crystal; space group; method; result
Ba2PdH4; Pnma; r²SCAN; "C44 24.9 GPa; C55 20.3 GPa; C66 24.0 GPa"
NiSi2; Cmce, no. 64; r²SCAN; "C11 280 GPa; C12 98.1 GPa; C13 100 GPa; C22 296 GPa; C23 108 GPa; C33 298 GPa"